DFT results

Task: estimate the r²SCAN+rVV10 result for amorphous Sb–Se–S (17 at.% Sb, 73 at.% Se and 10 at.% S) (remark: a learned potential made the glass).
Answer: S_vib(300 K) 5.26 k_B per atom and energy of zero-point motion 24.6 meV atom⁻¹